[DFT-r2SCAN] CFe2Si2Y2 [C2/m]: bulk modulus B = 108 GPa
[DFT-r2SCAN] MoRu3 [P-6m2]: elastic constant C11 = 511 GPa, elastic constant C12 = 228 GPa, elastic constant C13 = 192 GPa, elastic constant C33 = 589 GPa, elastic constant C44 = 143 GPa
[DFT-r2SCAN] YBO3 [P-1]: elastic constant C24 = -10.1 GPa, elastic constant C25 = 2.6 GPa, elastic constant C26 = -50.3 GPa, elastic constant C34 = -16.0 GPa, elastic constant C35 = -56.4 GPa, elastic constant C36 = -8.0 GPa
[DFT-r2SCAN] GaO7Si2Y [C2]: formation energy per atom = -3.1 eV atom⁻¹